Computed values

Compound; Symmetry; System; Functional; Remark; Deepest defect level from the nearest band edge (DD-RSH-CAM) [eV]
Cd3TeS2; Fdd2; interstitial Zn; a hydrogen-like model (on r2SCAN+rVV10's band mass); a hydrogen-like estimate; 0.08